Computed values

1. ScSbSeTe2 in R3m, rhombohedral: DFT (LDA) unit cell volume (hexagonal axes, Z = 3) 410.9 Å³
2. Na2TaNbO6 in P4mm, tetragonal: SevenNet-l3i5+D3(BJ) (machine-learned potential) unit cell volume 126.4 Å³, number of atoms in the cell 10
3. ScTi2VO6 in R3, rhombohedral: SevenNet-l3i5 (machine-learned potential) unit cell volume (hexagonal axes, 30 atoms) 331.8 Å³
4. Fe4AlGaB4 in C2/m, monoclinic: DFT (r2SCAN) unit cell volume 181.8 Å³, number of formula units Z 2
5. Cs3Au2Br in Immm, orthorhombic: DFT (PBEsol) unit cell volume 549.3 Å³, number of formula units Z 2
6. Cs2NaNbOF5 in I4mm: DFT (PBEsol) unit cell volume (20 atoms) 337.6 Å³
7. Sn2CSi in P3m1: DFT (PBEsol) unit cell volume 85.17 Å³, number of formula units Z 1
8. TiTaNbN3 in C2/c, monoclinic: DFT (r2SCAN) unit cell volume (24 atoms) 248.4 Å³
9. chalcopyrite ZnGeAs2: SevenNet-l3i5 (machine-learned potential) unit cell volume (Z = 4) 377.1 Å³
10. InSeF in C2/m, monoclinic: HSE06+D3(BJ) unit cell volume (Z = 4) 246.2 Å³
11. MgZnTe2 in R3m: DFT (PBEsol) unit cell volume (hexagonal axes) 734.0 Å³, number of formula units Z 6
12. Fr2O in R-3m, rhombohedral: r2SCAN+rVV10 unit cell volume (hexagonal axes) 311.1 Å³, number of formula units Z 3, volume per atom 34.57 Å³
13. NbIrB3 in Cmcm, orthorhombic: DFT (r2SCAN) unit cell volume (Z = 4) 191.8 Å³
14. TaTiSe4 in P-6m2, hexagonal: r2SCAN+D3(BJ) unit cell volume 130.9 Å³, number of atoms in the cell 6
15. CoAl in P-6m2: DFT (PBE) unit cell volume (2 atoms) 24.54 Å³
16. PbGe8Si7S32 in P-4, tetragonal: r2SCANh unit cell volume 1137 Å³, number of atoms in the cell 48, volume per atom 23.69 Å³